Task: estimate the DFT-r2SCAN result for the hexagonal Al$_3$C$_6$Zr$_4$ (10$\bar{1}$0) surface [P6$_3$/mmc] (terminated by a half layer of Zr$_4$C$_2$, with Zr$_2$Al$_3$C$_5$ beneath).
Answer: outward displacement of the outermost C atoms relative to the slab centre -0.32 Å

Task: estimate the r2SCAN with hybrid band edges result for amorphous Al0.6Hf0.4O1.7 on 4H-SiC (remark: a learned potential made the glass; this method failed a lab check: barrier for electrons).
Answer: ΔE$_c$ (Al$_{0.6}$Hf$_{0.4}$O$_{1.7}$ minus 4H-SiC) 0.945 eV

Task: estimate the DFT-r2SCAN result for orthorhombic DyGaPd [Pnma].
Answer: compression modulus 105 GPa

Task: estimate the DFT-r2SCAN result for tetragonal Co$_5$InSc$_2$Si$_2$ [P4/mbm].
Answer: per-atom electron population of the occupied Sc(3d) states 1.9, occupied Sc 3d band center relative to the Fermi level -2.16 eV, per-atom electron population of the occupied Co(3d) states 8.0, occupied Co 3d band center relative to the Fermi level -1.99 eV, per-atom electron population of the occupied In(5s) states 1.2 and occupied In 5s band center relative to the Fermi level -6.41 eV